Simulation summary

P4_2/nmc ZrO2 (001) covered by P6/mmm NbAu2 (11-20) was studied in r2SCAN+rVV10 with HSE06 band edges (remark: this method failed a lab check: a barrier's change between two metals on one substrate), where its n-type SBH equals 1.50 eV and its p-type SBH equals 4.19 eV.

Within r2SCAN+rVV10 with HSE06 band edges, Fm-3m NaBr (110) covered by P6_3/mmc Ti3Al (20-21), fit 3 (remark: this method failed a lab check: a barrier's change between two metals on one substrate) is found to have an n-type SBH of 0.638 eV and a p-type SBH of 4.70 eV.

TiAl (101) on a Mg-terminated KMgF3 (001) substrate was studied in r2SCAN+rVV10 with HSE06 band edges, where its n-type SBH equals 3.52 eV.

Within r2SCAN+rVV10 with HSE06 band edges, P-62m Pd2Si(0001) on P-3m1 ZrSe2(0001) (remark: this method failed a lab check: a barrier's change between two metals on one substrate) is found to have an n-type SBH of 0.15 eV and a p-type SBH of 0.69 eV.